Computed values

- EuIrGe3 [No. 107]: r²SCAN partial DOS of Eu 5d states at E_F per eV and Eu atom 0.22, partial DOS of Eu 4f states at E_F per eV and Eu atom 0.88, partial DOS of Ir 5d states at E_F per eV and Ir atom 0.34, partial DOS of Ge 4s states at E_F per eV and Ge atom 0.044, partial DOS of Ge 4p states at E_F per eV and Ge atom 0.21
- Sn3S2Te [No. 164]: PBEsol lowest zone-centre optic mode frequency (negative when imaginary) 11.72 cm-1
- MnNiF6 [R-3]: PBEsol lowest zone-centre optic mode frequency (negative when imaginary) 127.6 cm-1
- Fr2UO2S2 [No. 12]: r2SCAN+rVV10 shifted to the HSE06 gap computed energy difference ΔE (absorption onset minus band gap) 0.13 eV, optical absorption edge at 10 μm⁻¹ (direct transitions only) 2.90 eV, direct absorption coefficient at 589 nm 0.00 per μm, photovoltaic efficiency limit of a 0.5 μm film from direct optical transitions 7.5 %
- Mg3Mn5O4(BO3)4 [P1]: r2SCAN+U net magnetic moment μ 0.18 μB per atom
- Y4Rh7Ge6 [No. 229]: r²SCAN avg. Bader vol. (Y) 13.8 Å3, avg. Bader vol. (Rh) 18.7 Å3, avg. Bader vol. (Ge) 17.6 Å3
- PbPuBr6 [No. 12]: HSE06 computed E_g (monolayer) 1.38 eV
- ScTe3 [No. 63]: r2SCAN+rVV10 bare conduction-electron plasma energy E_p 6.12 eV, smallest principal Drude plasma energy ħω_p 0.63 eV, lowest-energy plasmon 16.75 eV, LSPR quality factor −ε′/ε″ (λ = 633 nm) 0.06, solar energy absorption of an opaque layer 41 %